Computed values

HfMgK2S4 (P2/m, monoclinic); DFT-r2SCAN; CBM effective mass 0.61 mₑ
InSe, sheet, +0.8% uniaxial strain along a shortest lattice vector; DFT-PBEsol; CBM effective mass 0.17 mₑ
Mo3NaFr2F12 (R-3m, rhombohedral); r2SCAN+U; CBM effective mass 0.60 mₑ
Ga2Mg2O5 (P63/mmc, hexagonal), at the lattice parameters of Mg2In2O5; SCAN; CBM effective mass 0.24 mₑ
AuFeO4 (I41md, tetragonal); r2SCAN+U; CBM effective mass 0.65 mₑ
Hg2BeTe3 (Cmc21, orthorhombic); DFT-PBEsol; CBM effective mass 0.05 mₑ
InAgAt4 (I-4, tetragonal); DFT-r2SCAN; CBM effective mass 0.27 mₑ
W2ZnSrO8 (I-4, tetragonal); DFT-HSE06; CBM effective mass 0.89 mₑ
triclinic CaSi2O5; DFT-r2SCAN; CBM effective mass 0.48 mₑ
AgGdRaSe3 (Cmcm, orthorhombic); r2SCAN+rVV10; CBM effective mass 0.74 mₑ
SnAg2Cl4 (I41/amd, tetragonal); r2SCAN+rVV10; CBM effective mass 0.84 mₑ
TaBiRa2O6 (R-3, rhombohedral); DFT-r2SCAN; CBM effective mass 0.77 mₑ
Bi2LaRb3S6 (C2/m, monoclinic); r2SCAN+rVV10; CBM effective mass 0.87 mₑ
Li4Cu3CrO8 (R-3m); DFT-r2SCAN; CBM effective mass 1.60 mₑ
Ca4AsSbO (I4mm, tetragonal); DFT-PBEsol; CBM effective mass 0.23 mₑ
RbKPtTe2 (Imm2); mBJ (remark: doubtful); CBM effective mass 0.52 mₑ
K2BeTe2 (Ibam); r2SCAN+rVV10; CBM effective mass 0.75 mₑ
RhPrBa3O6 (R-3c, rhombohedral); DFT-r2SCAN; CBM effective mass 2.00 mₑ
AlLaGeO5 (C2/c, monoclinic); DFT-r2SCAN; CBM effective mass 0.44 mₑ
Mo2TiHfO10 (P-1, triclinic), +0.8% uniaxial deformation along [001]; DFT-PBEsol; CBM effective mass 1.02 mₑ
TiZr3Se8 (R-3m, rhombohedral); r2SCAN+rVV10; CBM effective mass 0.63 mₑ
Sr3RbBr7 (C2/m, monoclinic); r2SCAN+rVV10; CBM effective mass 0.37 mₑ
CdBeSiO4 (I-4, tetragonal); PBEsol+D3(BJ); CBM effective mass 0.42 mₑ
Hg6TeS5 (P31m); DFT-HSE06; CBM effective mass 0.03 mₑ
InScY2N4 (P4mm, tetragonal); TASK; CBM effective mass 0.33 mₑ
Al5B2P2As5 (R3m, rhombohedral), biaxially strained by +2% in the (0001) plane; DFT-r2SCAN; CBM effective mass 0.27 mₑ
InAuI4 (I-4, tetragonal); r2SCAN+rVV10; CBM effective mass 0.40 mₑ
SrCsPSe4 (P21/m, monoclinic); r2SCAN+rVV10; CBM effective mass 0.67 mₑ
BaGa2SnS6 (C2/c); r2SCAN+rVV10; CBM effective mass 0.32 mₑ